Simulation summary

We ran r²SCAN+DMFT at 600 K with no U on the anions on Ba<sub>2</sub>Ni<sub>3</sub>N<sub>2</sub> (space group No. 64) (double counting: following, bands: r2scan, kelvin: 600, wavelength: 5000) and found that its paramagnet's gap in DMFT's optics is 0.0 eV, its reflectance at 5000 nm by DMFT is 74 %, its absorption coefficient at 5000 nm by DMFT is 20.9 per μm, its weight of the conductivity under 0.5 eV by DMFT, as a share of the bands' is 88 %, its solar absorptance of a flat surface by DMFT is 65 % and its daylight transmittance of a metal's 10 nm film by DMFT is 57 %. When PrTiN<sub>2</sub> (space group No. 59) (double counting: following, bands: r2scan, kelvin: 600, wavelength: 5000) is calculated with r²SCAN+DMFT at 600 K with no U on the anions (remark: 4f levels left out), the paramagnet's gap in DMFT's optics is 0.0 eV, the reflectance at 5000 nm by DMFT is 93 %, the absorption coefficient at 5000 nm by DMFT is 37.4 per μm, the weight of the conductivity under 0.5 eV by DMFT, as a share of the bands' is 101 %, the solar absorptance of a flat surface by DMFT is 57 % and the daylight transmittance of a metal's 10 nm film by DMFT is 57 %. We ran r²SCAN+DMFT at 600 K with no U on the anions on TiTaN<sub>2</sub> (space group No. 166) (double counting: following, bands: r2scan, kelvin: 600, wavelength: 633) and found that its paramagnet's gap in DMFT's optics is 0.0 eV, its reflectance at 633 nm by DMFT is 86 %, its absorption coefficient at 633 nm by DMFT is 86.1 per μm, its weight of the conductivity under 0.5 eV by DMFT, as a share of the bands' is 90 %, its solar absorptance of a metal's flat surface by DMFT is 15 % and its daylight transmittance of a 10 nm film by DMFT is 42.8 %.